Formula  Space group  Functional  Unit cell volume [Å³]  Number of atoms in the cell
monoclinic CuGeO3  P21/c  SevenNet-l3i5 (machine-learned potential)  213.8  20